Computed values

tetragonal HfRuPdSi₂ (No. 119), with the lattice vectors of HfRuNiSi₂ by DFT-PBEsol -> average nearest-neighbour interatomic distance 2.399 Å, average Pd-site bond length (4 nearest neighbors) 2.326 Å
trigonal Na₂SeO (No. 157), with the lattice vectors of Na₂SO by DFT-PBE -> average nearest-neighbour interatomic distance 2.096 Å, average distance from the Se site to the atoms in its nearest-neighbour shell 1.878 Å
TaP (P63/mmc) by DFT-r2SCAN (remark: doubtful) -> average nearest-neighbour interatomic distance 2.526 Å, unit-cell parameter a 3.386 Å, c-axis lattice parameter 12.82 Å
zincblende zinc sulphide, +3% (001) biaxial strain, out-of-plane dimension fixed by DFT-PBEsol -> average nearest-neighbour interatomic distance 2.364 Å, shortest S–X distance (X in the first shell) 2.364 Å, distance from sulfur to the furthest atom in its first coordination sphere 2.364 Å
orthorhombic GeSi₃ (No. 42), +2% [100] uniaxial strain, lateral dimensions fixed by DFT-r2SCAN -> average nearest-neighbour interatomic distance 2.383 Å, shortest Ge–X distance (X in the first shell) 2.406 Å, distance from germanium to the furthest atom in its first coordination sphere 2.439 Å
half-Heusler ZrPtGe, with the lattice vectors of TiPtGe by DFT-PBEsol -> average nearest-neighbour interatomic distance 2.563 Å, average Zr-site bond length (4 nearest neighbors) 2.563 Å
hexagonal KZnAs (No. 194), with the lattice vectors of KZnSb by DFT-PBEsol -> average nearest-neighbour interatomic distance 2.960 Å, average As-site bond length (3 nearest neighbors) 2.598 Å
rhombohedral SnGeSeTe (No. 160), (11-20)-oriented surface, 19.1 Å thick layer by DFT-PBE -> average nearest-neighbour interatomic distance 2.760 Å, slab thickness between the outermost nuclei 17.09 Å, shortest interatomic contact 2.674 Å
zircon-type lutetium arsenate, with the lattice vectors of LuVO₄ by DFT-PBEsol -> average nearest-neighbour interatomic distance 1.800 Å, average As-site bond length (4 nearest neighbors) 1.708 Å
TiSnS4 (Cm), sheet, 2 layers by PBE+D3(BJ) -> average nearest-neighbour interatomic distance 2.465 Å, z_max − z_min of the atomic positions 8.668 Å, average spacing between neighboring layers 5.742 Å
cubic Zr₃Si (No. 221), with the lattice vectors of Zr₃Al by DFT-PBEsol -> average nearest-neighbour interatomic distance 3.061 Å, average Si-site bond length (12 nearest neighbors) 3.061 Å
tetragonal palladium sulfide (No. 131), with the lattice vectors of PtS by DFT-r2SCAN -> average nearest-neighbour interatomic distance 2.322 Å, average Pd-site bond length (4 nearest neighbors) 2.322 Å
tetragonal Zn₂SeTe (No. 115), -3.6% (001) biaxial strain, out-of-plane dimension fixed by DFT-PBEsol -> average nearest-neighbour interatomic distance 2.442 Å, shortest Se–X distance (X in the first shell) 2.408 Å, distance from selenium to the furthest atom in its first coordination sphere 2.408 Å
CrB-type calcium monosilicide, +1.6% (001) biaxial strain, out-of-plane dimension fixed by DFT-PBEsol -> average nearest-neighbour interatomic distance 2.759 Å, shortest Ca–X distance (X in the first shell) 3.078 Å, distance from calcium to the furthest atom in its first coordination sphere 3.863 Å
rhombohedral AsSbSTe₂ (No. 160), isolated sheet, 3 ML by PBE+D3(BJ) -> average nearest-neighbour interatomic distance 2.828 Å, z_max − z_min of the atomic positions 25.64 Å, average spacing between neighboring layers 9.520 Å
tetragonal BeSnS₂ (No. 115), with the lattice vectors of BeZnS₂ by DFT-PBEsol -> average nearest-neighbour interatomic distance 2.106 Å, average Sn-site bond length (4 nearest neighbors) 2.520 Å